crystal & space group & functional & remark & result \\
\hline
AuAgZn6 & R-3m & PBE & - & unit-cell volume (hexagonal axes) 374.7 Å³; number of formula units Z 3; volume per atom 15.61 Å³ \\
NbGaF$_{8}$ & Cmmm & rev-vdW-DF2 & doubtful: two programs disagree under rev-vdW-DF2 & unit cell volume (20 atoms) 255.1 Å³; volume per atom 12.76 Å³ \\